Calculated properties

With r²SCAN+rVV10, we obtain for BaSrTeS (space group #160) a volume of the unit cell (hexagonal axes) of 415.7 Å³ and a number of formula units Z of 3.
Calculations on ordered Ba0.5Sr0.5Ta0.5Nb0.5O3 (space group #216) with MACE-MPA-0 (machine-learned potential) yield a volume of the unit cell (40 atoms) of 554.4 Å³ and a volume per atom of 13.86 Å³.